Calculated properties

Compound; Space group; System; Functional; Remark; Result; measured
Ni3OF5; #38; -; r2SCAN+U; -; "rigidity modulus 43.7 GPa; tensile modulus 117 GPa; Poisson ratio (ν) 0.34; crystal density 4.81 g/cm3; bulk modulus B 122 GPa; universal anisotropy 3.0"; -
Ba2In3Ga; #8; -; DFT (r2SCAN); -; "first-neighbor distance r(In–Ga) 2.86 Å; first-neighbor distance r(Ba–In) 3.48 Å"; -
NaBaP; P-62m; -; hybrid DFT (HSE06); -; computed bandgap 1.6 eV; -
La4AuTeSe2; #10; -; r2SCAN+rVV10; -; mean atomic volume 30 Å^3/atom; -
C5FeS5; #15; at 6 GPa; r2SCAN+rVV10; -; "first-shell Fe bond distance (max.) 1.775 Å; relative change in volume ΔV/V_0 -24.97 %"; -
RbPaSnS4; Imma; -; r2SCAN+rVV10 shifted to the HSE06 gap; -; "refractive index along the a axis at 589 nm 2.81; refractive index at 589 nm for light polarized along b 2.83; index of refraction for c-polarized light (589 nm) 2.81"; -
Sr3Ga3SbSi2O14; P321; holes; r2SCAN with spin–orbit coupling; The holes are so heavy that they may hop rather than move in bands, which the calculation assumes; "maximum S²σ/τ at 300 K 9.7 ×10¹⁰ W/(m K² s); maximum S²σ/τ at 600 K 11 ×10¹⁰ W/(m K² s); maximum S²σ/τ at 900 K 11 ×10¹⁰ W/(m K² s)"; -
MnFe7; #139; -; DFT (r2SCAN); without LO-TO splitting; maximum zone-center phonon frequency (no LO-TO splitting) 292 cm^-1; -
Ba3MgPt2O9; #164; -; DFT (r2SCAN); -; "Ba 5d PDOS at E_F (states/eV/Ba atom) 0.094; Pt 5d PDOS at E_F (states/eV/Pt atom) 1.18; O 2p PDOS at E_F (states/eV/O atom) 0.43"; -
Mg3HgSe4; #31; magnesium interstitial, in the growth that favours it most; r2SCAN+rVV10 with HSE06 band edges; further charges may be stable; "formation energy in the +2 charge state with the Fermi level at the valence band maximum -0.91 eV; formation energy in the +1 charge state with the Fermi level at the valence band maximum 0.34 eV; formation energy in the 0 charge state with the Fermi level at the valence band maximum 1.71 eV"; -
KAsF6; #148; hole-type charge carriers; r2SCAN with spin–orbit coupling; The holes are so heavy that they may hop rather than move in bands, which the calculation assumes; "maximum S²σ/τ at 300 K 7.9 ×10¹⁰ W/(m K² s); maximum S²σ/τ at 600 K 9.5 ×10¹⁰ W/(m K² s); maximum S²σ/τ at 900 K 9.3 ×10¹⁰ W/(m K² s)"; -
K2TbYTe4; #10; -; r2SCAN+rVV10; -; "electron occupation of the 3p subshell per potassium atom 6.0; VBM-referenced center of mass of the occupied K 3p partial DOS -13.79 eV; electron occupation of the 5d subshell per terbium atom 1.8; electron occupation of the 4d subshell per yttrium atom 1.8; electron occupation of the 5s subshell per tellurium atom 1.7; VBM-referenced center of mass of the occupied Te 5s partial DOS -10.14 eV"; -
eta2-CuAl; -; -; DFT (r2SCAN); -; "electron–phonon coupling constant λ 0.20; relative contribution of the three lowest phonon branches to λ 14 %; T_c 0.00 K; anisotropic T_c 0.00 K; renormalized Sommerfeld coefficient γ_0(1 + λ_ep) 1.1 mJ/(K² mol of formula units); electronic density of states N(E_F) for both spin directions 0.19 per eV per atom"; -
Rb2UCl4F2; C2/m; -; r2SCAN+U; -; "magnitude of the Cl quadrupole coupling constant 7.56 MHz; position of the highest-frequency peak in the chlorine NQR spectrum 4.07 MHz; EFG V_zz (F) 2.38 ×10²¹ V/m²; asymmetry parameter of the electric field gradient at F 0.39"; -
PbTe; #8; -; r2SCAN+rVV10; -; "electron effective mass in a direction tilted 6 degrees from the perpendicular to the ab plane 0.20 m0; electron m* (∥ b) 0.38 m0; effective electron mass at 6° to the a direction 0.39 m0"; PbTe (halite, Fm-3m): electron mass = 0.21 m_e (density-of-states)
Na2CrMoO4; #10; -; r2SCAN+U; -; "rigidity modulus 76 GPa; tensile modulus 189 GPa"; -
C6H7BrO4; P21; -; r2SCAN+rVV10; -; compression modulus 11 GPa; -
orthorhombic SmCrO3; -; -; r2SCAN+U; -; "first-neighbor distance r(Cr–O) 1.98 Å; first-neighbor distance r(Sm–O) 2.31 Å"; -
(010)-oriented CdZnO2 surface; #36; 6.3 Å film; DFT (r2SCAN); -; conduction band minimum below the vacuum level 5.0 eV; -
MgMoRh2; #123; -; DFT (r2SCAN); -; "ε″ (interband, 3 eV) 18; ε″ (interband, 5 eV) 7.7"; -
HoAuSn; #186; -; DFT (r2SCAN); -; "EFG V_zz (Sn) 9.47 ×10²¹ V/m²; asymmetry parameter of the electric field gradient at Sn 0.00"; -
AgBiF5; #15; -; DFT (r2SCAN); -; formation enthalpy -1.9 eV/atom; -
GeSeS; P21/c; Se vacancy, in the growth that favours it most; r2SCAN+rVV10 with HSE06 band edges; -; "formation energy in the +2 charge state with the Fermi level at the valence band maximum 0.44 eV; formation energy in the +1 charge state with the Fermi level at the valence band maximum 1.10 eV; formation energy in the 0 charge state with the Fermi level at the valence band maximum 1.48 eV; formation energy in the -1 charge state with the Fermi level at the valence band maximum 3.38 eV; formation energy in the -2 charge state with the Fermi level at the valence band maximum 5.44 eV"; -
RhSbSe; #31; -; DFT (r2SCAN); -; formation enthalpy -0.6 eV/atom; -
K5TlBr6; C2/m; -; hybrid DFT (HSE06); -; "computed minimum direct band gap 5.05 eV; computed band-gap energy (incl. SOC) 4.72 eV; computed smallest same-k valence-to-conduction gap with SOC 4.72 eV"; -
FeCoIrAl; #216; -; DFT (r2SCAN); -; "ω_p 5.19 eV; √⟨v_F²⟩ 9.28 ×10⁵ m/s; resistivity–mean free path product (ρλ) 17.4 ×10⁻¹⁶ Ω m²; spin polarization P of the electric current 100 %"; -
Zr4RuCu; #65; -; hybrid DFT (HSE06); -; lowest optical phonon frequency at Γ (imaginary shown as negative) 108.4 cm^-1; -
(001)-oriented C12H10O2PbS2 surface; #14; H-terminated, with H (out of HO), half a layer of H2C4, O (out of HO), C and C beneath; r2SCAN+rVV10; -; specific surface energy 0.2 J/m²; -
NpPt2; Fd-3m; -; PET-OMat-S (machine-learned potential); without LO-TO splitting; maximum zone-center phonon frequency (no LO-TO splitting) 218 cm^-1; -
Ba3TaAs4; #62; -; r2SCAN+rVV10; -; "EFG V_zz (Ta) 12.2 ×10²¹ V/m²; asymmetry parameter of the electric field gradient at Ta 0.28; magnitude of the Ta quadrupole coupling constant 934 MHz; position of the highest-frequency peak in the tantalum NQR spectrum 198 MHz"; -
Ga2AlAsN2; C2221; -; DFT (r2SCAN); -; average electron effective mass 0.15 m0; -
TlCr(SeO4)2; #147; -; DFT (r2SCAN); -; "E above hull 8 meV per atom; crystal binding energy relative to isolated atoms 3.90 eV/atom; crystal density 4.99 g/cm3; ΔH_f (incl. SOC) -1.100 eV/atom"; -